- Ge₂MoSi₂Ti (F222): vdW-DF3-opt2 unit-cell volume (Z = 4) 351.7 Å³, volume per atom 14.65 Å³
- Pd₅Se₂ (C2/c): r²SCAN unit-cell volume 459.9 Å³, number of atoms in the cell 28
- Ca4SnO6 (R-3c): HSE unit-cell volume (hexagonal axes) 888.4 Å³, number of formula units Z 6
- NiAs-type NiBi (P63/mmc): GGA-PBEsol unit-cell volume 75.45 Å³, number of formula units Z 2
- BeFe₄SiV₂ (P4/mmm): r²SCAN unit-cell volume (8 atoms) 83.20 Å³
- Au₄Fe (I4/mmm): EAM (force field) unit-cell volume (Z = 2) 157.6 Å³
- ClHPa (R3̄m): r2SCAN+rVV10 unit-cell volume (hexagonal axes, 18 atoms) 317.0 Å³, volume per atom 17.61 Å³
- B2 ZrRu (Pm-3m): PET-OMATPES (a learned potential that was trained on r2SCAN), at its own relaxed structure and not DFT's unit-cell volume (Z = 1) 34.70 Å³
- MoN₂W (P6̄m2): r²SCAN unit-cell volume 40.62 Å³, number of formula units Z 1
- HfO₆Pb₂Sn (Pmm2): GGA-PBEsol unit-cell volume (Z = 1) 139.2 Å³, volume per atom 13.92 Å³
- GeO₂₄P₆Ti₄ (R3): r2SCAN+U unit-cell volume (hexagonal axes, 105 atoms) 1373 Å³, volume per atom 13.08 Å³
- ordered In₀.₂Ga₀.₈Sb (Imm2): GGA-PBEsol unit-cell volume 593.6 Å³, number of atoms in the cell 20
- Co₃LiMgSn₃ (P3̄m1): r²SCAN unit-cell volume (16 atoms) 280.3 Å³
- B₂C₂Lu (P4/mbm): r²SCAN unit-cell volume 96.80 Å³, number of atoms in the cell 10, volume per atom 9.680 Å³
- As₃Ga₅InSb₃ (Pmm2): r²SCAN unit-cell volume 320.2 Å³, number of atoms in the cell 12
- LiO₈ (Cm): r²SCAN unit-cell volume 185.6 Å³, number of atoms in the cell 18
- LaS₄Sc₃ (Pm3̄m): HSE unit-cell volume (8 atoms) 158.9 Å³, volume per atom 19.87 Å³
- CNTi₂ (R3̄m): DFT-LDA unit-cell volume (hexagonal axes, 12 atoms) 112.8 Å³, volume per atom 9.400 Å³
- CGaW₂ (R3m): OFR2 unit-cell volume (hexagonal axes, Z = 3) 155.0 Å³
- ZnIn3AsSe4 (P1): r2SCAN+rVV10 unit-cell volume (9 atoms) 245.5 Å³, volume per atom 27.28 Å³
- Cu₅In₃O₄ (C2/m): GGA-PBE unit-cell volume (Z = 2) 422.6 Å³
- Ca₂S₄SnSr (R3̄m): r²SCAN unit-cell volume (hexagonal axes) 594.5 Å³, number of atoms in the cell 24
- Cu₄RhSc (F4̄3m): SOGGA unit-cell volume (Z = 4) 309.8 Å³, volume per atom 12.91 Å³
- O₁₂Sc₆W (R3̄): SevenNet-0 (machine-learned potential) unit-cell volume (hexagonal axes) 666.6 Å³, number of atoms in the cell 57, volume per atom 11.69 Å³